DFT results

According to r²SCAN, tetragonal Nb5VSb2 (space group P-4m2, #115) has a field gradient Vzz (V) of -1.71 ×10²¹ V/m², a field gradient's asymmetry (V) of 0.00, a quadrupole coupling size (V) of 2.15 MHz, a highest NQR line (V) of 0.461 MHz, a field gradient Vzz (Sb) of 2.78 ×10²¹ V/m² and a field gradient's asymmetry (Sb) of 0.17.

According to r²SCAN with HSE06 band edges, an O monovacancy in monoclinic PbTiO3 (lead titanate) (space group C2/c, #15) (at (0.1, 0.32, 0.42), Wyckoff 8f) (remark: further charges may be stable) has a transition level above valence band (+2/0) of 2.98 eV and a transition level below conduction band (+2/0) of 0.88 eV.

According to r²SCAN, CaY2ScSe4 (space group P2/m) has a mean Bader basin volume (Ca) of 13.0 Å³, a mean Bader basin volume (Y) of 16.1 Å³, a mean Bader basin volume (Sc) of 12.4 Å³ and a mean Bader basin volume (Se) of 32.3 Å³.

At the r²SCAN+rVV10 level, SrHfSb2 (space group R-3m) shows an elastic constant (C11) of 102 GPa, an elastic constant (C12) of 28.5 GPa, an elastic constant (C13) of 43.5 GPa, an elastic constant (C33) of 95.1 GPa, an elastic constant (C44) of 50.5 GPa and an elastic constant (C14) of 21.7 GPa.

At the r²SCAN level, orthorhombic Nb2Co2GeSi (space group Pmc2_1, #26) (at 8 GPa) shows a density of states within about 0.4 eV of the Fermi level of 0.474 states/eV per atom.

At the r²SCAN level, orthorhombic TiPd6Au5 (space group Cmmm, #65) shows an electrons per atom (filled shells, Ti 3d) of 2.6, a band centre from the Fermi level (filled shells, Ti 3d) of -2.70 eV, an electrons per atom (filled shells, Pd 4d) of 9.4, a band centre from the Fermi level (filled shells, Pd 4d) of -2.58 eV, an electrons per atom (filled shells, Au 5d) of 9.7 and a band centre from the Fermi level (filled shells, Au 5d) of -4.28 eV.

At the r²SCAN level, rhombohedral Li3Ti3V5Co8Ge8 (space group R3m, #160) shows a shear modulus of 101 GPa and a Young's modulus of 254 GPa.

At the LDA level, ScGaAl2N4 (space group Cm) (-3% uniaxial strain along [001], other dimensions held) shows a calculated band gap of 3.26 eV.

At the r²SCAN level, trigonal Mg4V2O9 (space group P-3c1, #165) shows a rms displacement at 298 K (Mg, c) of 0.082 Å, a rms displacement at 298 K (Mg, perpendicular to c) of 0.074 Å, a rms displacement at 298 K (V, c) of 0.058 Å, a rms displacement at 298 K (V, perpendicular to c) of 0.075 Å, a rms displacement at 298 K (O, c) of 0.081 Å and a rms displacement at 298 K (O, perpendicular to c) of 0.072 Å.

At the PET-MAD-S 1.6 (machine-learned potential) level, Ra2Sr2SiGe (space group P-4m2) (remark: without LO-TO splitting) shows a highest zone-center phonon frequency of 198 cm-1.

At the r²SCAN shifted to the HSE06 gap level, cubic RbCaF3 (rubidium calcium fluoride) (space group Pm-3m, #221) shows a refractive index at long wavelengths of 1.44, an electronic permittivity of 2.06, a refractive index at 589 nm of 1.44, a Abbe number of 100, an onset of direct absorption at 1 per μm of 8.83 eV and a calculated onset above band gap of 0.15 eV.

According to r²SCAN, amorphous Cu64Y23Ti13 (at.%) (remark: a learned potential made the glass; this method failed its lab check) has a total thermal conductivity (600 K) of 9.72 W/(m K).

According to r²SCAN, tetragonal Hf3Cu4Si6 (space group I4/mmm, #139) has a plasma frequency of 3.76 eV, a rms Fermi velocity of 6.27 ×10⁵ m/s, a resistivity times mean free path of 22.8 ×10⁻¹⁶ Ω m², a lowest plasma frequency of 2.45 eV, a highest plasma frequency of 4.26 eV and a resistivity times mean free path along best axis of 18.3 ×10⁻¹⁶ Ω m².

According to EAM (force field), orthorhombic Fe3Ni (space group Immm, #71) (at 2 GPa) has a volume of 11.5 Å³/atom.

At the rev-vdW-DF2 level, a freestanding sheet of BiSeBr (bismuth selenobromide) (remark: doubtful) shows an electron affinity of 4.83 eV.

According to r²SCAN, cubic NbMnRhGa (space group F-43m, #216) has a plasma frequency of 2.51 eV, a rms Fermi velocity of 2.38 ×10⁵ m/s and a resistivity times mean free path of 20.3 ×10⁻¹⁶ Ω m².

According to DD-RSH-CAM, H at an interstitial site in monoclinic BiRuSe (space group P2_1/c, #14) has a transition level above valence band (+1/0) of 0.83 eV and a transition level below conduction band (+1/0) of 0.00 eV.

At the r²SCAN+rVV10 level, NiSb2 (010) [Pnnm]/PtIn2 (111) [Fm-3m], lattice match 2 shows a work of separation of 1.44 J/m², a shortest distance across of 2.63 Å and a contact potential of 0.367 eV.

According to r²SCAN+rVV10, B13C2 (0001) [R-3m]/SiSe2 (100) [Ibam] (remark: this method failed a lab check: work of separation) has a work of separation of 1.04 J/m².

According to r²SCAN+rVV10, Cu3VSe4 (110) [P-43m]/CuInSe2 (110) [I-42d] has a work of separation of 0.635 J/m² and a shortest distance across of 2.29 Å.

At the HSE06 level, an O dopant on a N site complexed with H at an interstitial site in beta-silicon nitride (space group P6_3/m, #176) (remark: the host may rearrange around O_N–H_i(-4); some electrons of O_N–H_i(-4) may be the host's own; O_N–H_i(-4) may not be converged) shows a transition level above valence band (-2/-4) of 5.45 eV and a transition level below conduction band (-2/-4) of 0.33 eV.

According to r²SCAN, tetragonal Sc2RuGe (space group P4/mmm, #123) has a states at the Fermi level of 0.31 per eV per atom.

According to r²SCAN+U+rVV10, monoclinic Ge2VBr6 (space group C2/m, #12) has an exfoliation energy of 12.5 meV/Å², an exfoliation energy of 56 meV/atom, a layer ionisation energy of 5.86 eV, a layer electron affinity of 3.57 eV and a layer net moment of 3 μB per formula unit.

According to r²SCAN+U+rVV10, Ca2MnBr6 (space group C2/m) has a hole mass (along b) of 1.0 m_e.